First-principles data

* Ge1 O6 S1 Sr1 in P312: PBEsol cell volume (9 atoms) 105.5 Å³
* Cl2 I4 Np1 Rb2 in C2/m: r²SCAN+U volume of the unit cell 738.9 Å³, number of formula units Z 2
* Be2 S4 Se1 Zn3 in I-4m2: PBEsol unit-cell volume 353.6 Å³, number of formula units Z 2, volume per atom 17.68 Å³
* CsBiSnBr6 in P312: r²SCAN+rVV10 volume of the unit cell 373.7 Å³, number of formula units Z 1
* La2Ni2O5 in P42/m: PET-MAD-S 1.6 (machine-learned potential) unit-cell volume 235.6 Å³, number of atoms in the cell 18
* fresnoite-type Ba2VSi2O8: r²SCAN+U volume of the conventional unit cell (Z = 2) 378.3 Å³
* Al2 Ba1 O6 Ti1 in R32: MACE-MPA-0 (machine-learned potential) unit-cell volume (hexagonal axes, Z = 3) 337.4 Å³, volume per atom 11.25 Å³
* Nb1 W1 in Cmm2: r2SCAN unit cell volume 268.9 Å³, number of atoms in the cell 16, volume per atom 16.81 Å³
* Ag1 Cu1 Zn2 in Pmm2: r²SCAN+rVV10 cell volume (Z = 1) 55.47 Å³
* Li4 Sb2 Sr1 in R-3m: rev-vdW-DF2 volume of the conventional unit cell (hexagonal axes) 491.5 Å³, number of atoms in the cell 21, volume per atom 23.41 Å³
* HfVMo2N4 in Pmm2: SevenNet-0 (machine-learned potential) unit cell volume 81.43 Å³, number of formula units Z 1
* orthorhombic YFeO3 in Pnma: LAK unit cell volume 230.6 Å³, number of formula units Z 4
* Hf2 Sn1 Ta1 in Cmcm: PBEsol unit cell volume (Z = 4) 319.3 Å³, volume per atom 19.96 Å³
* As3 Ga6 P1 Sb2 in P1: PBEsol conventional cell volume 288.1 Å³, number of formula units Z 1
* Hf4C3N in R-3m: SevenNet-l3i5 (machine-learned potential) unit cell volume (hexagonal axes) 297.0 Å³, number of formula units Z 3
* Mo1 O7 Te1 Zn2 in P21: PBE0 cell volume V 320.5 Å³, number of formula units Z 2
* Heusler TiFe2Ga: r2SCAN unit cell volume 193.7 Å³, number of formula units Z 4
* C3 Si1 in C2: PBE unit cell volume (24 atoms) 185.4 Å³
* Cl1 Cr2 I1 S2 in Pmm2: r²SCAN+rVV10 conventional cell volume (6 atoms) 136.5 Å³
* Cr2 Ga1 Sc1 in Fm-3m: HSE06+D3 cell volume V 252.0 Å³, number of formula units Z 4
* Ge1 O25 Ta8 Te1 in I-4: HSE06 unit cell volume (70 atoms) 931.0 Å³, volume per atom 13.30 Å³
* Au1 Ir1 Ta3 V3 in R3: r2SCAN unit-cell volume (hexagonal axes) 375.8 Å³, number of atoms in the cell 24, volume per atom 15.66 Å³
* Ag1 Pd1 Tb2 in Fm-3m: PBE unit cell volume (Z = 4) 369.1 Å³
* S1 Se1 Zn2 in P63mc: Stillinger-Weber (force field) volume of the conventional unit cell (8 atoms) 171.3 Å³
* Zr5Si3O in P63/mcm: r2SCAN conventional cell volume (Z = 2) 303.1 Å³
* aragonite CaCO3 in Pnma: r2SCAN volume of the unit cell (Z = 4) 224.2 Å³
* S1 Se1 Sn2 in Pmm2: SevenNet-0 (machine-learned potential) cell volume V 107.9 Å³, number of atoms in the cell 4, volume per atom 26.97 Å³
* O9 Sr1 Ta7 in P4/mmm: HSE06 unit cell volume (Z = 1) 213.7 Å³, volume per atom 12.57 Å³
* bixbyite-type Tm2S3: PBE+D3 unit cell volume 1911 Å³, number of formula units Z 16
* Ag1 Ba2 Nb1 O6 in I4/m: r²SCAN+rVV10 cell volume V 285.6 Å³, number of atoms in the cell 20
* Ba2 Ca1 Mg1 Se4 in P2/m: r²SCAN+D3(BJ) volume of the unit cell (Z = 1) 232.5 Å³
* O4 Si1 Zr1 in Fmmm: MACE-MPA-0 (machine-learned potential) unit cell volume 1172 Å³, number of atoms in the cell 48